r²SCAN+rVV10 run on La2Te2S (#72) finished: volume of the unit cell (20 atoms) = 665.6 Å³, volume per atom = 33.28 Å³
DFT (PBE) run on Li4MoO4 (I4/m) finished: cell volume (18 atoms) = 190.0 Å³
DFT (PBEsol) run on RbAg2AuS2 (#15) finished: unit cell volume = 658.4 Å³, number of formula units Z = 4
PET-OMat-S (machine-learned potential) run on Na2Au2PbGe (#8) finished: unit-cell volume (Z = 2) = 283.9 Å³
PET-MAD-S 1.6 (machine-learned potential) run on NiB2 (P63/mmc) finished: unit cell volume (Z = 2) = 48.25 Å³
DFT (PBEsol) run on rock-salt sodium bromide finished: unit cell volume = 209.0 Å³, number of formula units Z = 4, volume per atom = 26.12 Å³
PBEsol+D3(BJ) run on BaSrAgSbO6 (I-4) finished: cell volume V = 275.0 Å³, number of formula units Z = 2
r2SCAN meta-GGA run on Pd2In (#62) finished: cell volume V (12 atoms) = 198.2 Å³
r2SCAN meta-GGA run on NiRh7S12 (#1) finished: unit-cell volume (20 atoms) = 312.8 Å³
PET-OMat-S (machine-learned potential) run on hexagonal PtSn finished: volume of the unit cell (4 atoms) = 83.20 Å³
PET-OMat-S (machine-learned potential) run on Sc2Mn4SiGeC2 (Amm2) finished: unit cell volume = 260.0 Å³, number of formula units Z = 2
r²SCAN+rVV10 run on TiW2NiB3 (#36) finished: volume of the conventional unit cell = 285.0 Å³, number of atoms in the cell = 28